First-principles data

Ag$_{2}$CdSiSe$_{2}$S$_{2}$ (space group Pc) / PET-OMat-S (machine-learned potential) / volume of the unit cell (Z = 2): 393.5 Å³
MgPbSnS3 (space group P3m1) / PBE0 / volume of the unit cell: 137.2 Å³ / number of atoms in the cell: 6
ScRh2Pt2In3 (space group Cm) / r²SCAN / volume of the unit cell: 271.0 Å³ / number of atoms in the cell: 16
Sn$_{2}$Ge$_{4}$Se$_{2}$TeS$_{3}$ (space group Cm) / PBEsol / volume of the unit cell (Z = 2): 547.0 Å³
LuCo (space group Pm$\bar{3}$m) / r²SCAN / volume of the unit cell: 35.48 Å³ / number of formula units Z: 1
CuHgGaTe$_{3}$ (space group Cm) / r²SCAN / volume of the unit cell (12 atoms): 357.7 Å³ / volume per atom: 29.81 Å³
Cs$_{2}$LiGaF$_{6}$ (space group Fm$\bar{3}$m) / r²SCAN / volume of the unit cell (40 atoms): 619.6 Å³ / volume per atom: 15.49 Å³
NbPtCu$_{4}$ (space group F$\bar{4}$3m) / PET-MAD-S 1.6 (machine-learned potential) / volume of the unit cell (Z = 4): 308.1 Å³